{"formula": "tetragonal Mg2Sb", "sg": "P4/nmm", "xc": "r2SCAN meta-GGA", "400–700 nm absorption cross section per volume of a sphere in water in the small-particle limit [μm²/μm³]": 13, "700–1350 nm absorption cross section per volume of a sphere in water in the small-particle limit [μm²/μm³]": 10}
{"formula": "B8 AlP", "xc": "r2SCAN meta-GGA", "400–700 nm absorption cross section per volume of a sphere in water in the small-particle limit [μm²/μm³]": 5.1, "700–1350 nm absorption cross section per volume of a sphere in water in the small-particle limit [μm²/μm³]": 1.1}
{"formula": "rhombohedral RuSrO3", "sg": "R-3c", "xc": "r2SCAN meta-GGA", "400–700 nm absorption cross section per volume of a sphere in water in the small-particle limit [μm²/μm³]": 12, "700–1350 nm absorption cross section per volume of a sphere in water in the small-particle limit [μm²/μm³]": 19}
{"formula": "tetragonal In3Pd12Ta", "sg": "P4/mmm", "xc": "r2SCAN meta-GGA", "400–700 nm absorption cross section per volume of a sphere in water in the small-particle limit [μm²/μm³]": 13, "700–1350 nm absorption cross section per volume of a sphere in water in the small-particle limit [μm²/μm³]": 3.2}
{"formula": "hexagonal PdCaAs", "sg": "P-6m2", "xc": "r2SCAN meta-GGA", "400–700 nm absorption cross section per volume of a sphere in water in the small-particle limit [μm²/μm³]": 17, "700–1350 nm absorption cross section per volume of a sphere in water in the small-particle limit [μm²/μm³]": 15}
{"formula": "La2Mg6Ag", "sg": "C2/m", "xc": "r2SCAN meta-GGA", "400–700 nm absorption cross section per volume of a sphere in water in the small-particle limit [μm²/μm³]": 22, "700–1350 nm absorption cross section per volume of a sphere in water in the small-particle limit [μm²/μm³]": 4.9}
{"formula": "Sr2Cu15Zn2", "sg": "R-3m", "xc": "r2SCAN meta-GGA", "400–700 nm absorption cross section per volume of a sphere in water in the small-particle limit [μm²/μm³]": 23, "700–1350 nm absorption cross section per volume of a sphere in water in the small-particle limit [μm²/μm³]": 2.3}
{"formula": "LaVSi", "sg": "P4/nmm", "xc": "r2SCAN meta-GGA", "400–700 nm absorption cross section per volume of a sphere in water in the small-particle limit [μm²/μm³]": 14, "700–1350 nm absorption cross section per volume of a sphere in water in the small-particle limit [μm²/μm³]": 5.9}
{"formula": "tetragonal Sc3Ni2B2N3", "sg": "I4/mmm", "xc": "r2SCAN meta-GGA", "400–700 nm absorption cross section per volume of a sphere in water in the small-particle limit [μm²/μm³]": 13, "700–1350 nm absorption cross section per volume of a sphere in water in the small-particle limit [μm²/μm³]": 14}
{"formula": "trigonal Mn2EuO3", "sg": "P-3m1", "xc": "r2SCAN+U", "400–700 nm absorption cross section per volume of a sphere in water in the small-particle limit [μm²/μm³]": 6.5, "700–1350 nm absorption cross section per volume of a sphere in water in the small-particle limit [μm²/μm³]": 8.1}
{"formula": "orthorhombic InAuLa", "sg": "Pnma", "xc": "r2SCAN meta-GGA", "400–700 nm absorption cross section per volume of a sphere in water in the small-particle limit [μm²/μm³]": 20, "700–1350 nm absorption cross section per volume of a sphere in water in the small-particle limit [μm²/μm³]": 6.1}
{"formula": "orthorhombic Sn2Ga2Ca3", "sg": "Immm", "xc": "r2SCAN meta-GGA", "400–700 nm absorption cross section per volume of a sphere in water in the small-particle limit [μm²/μm³]": 11, "700–1350 nm absorption cross section per volume of a sphere in water in the small-particle limit [μm²/μm³]": 4.9}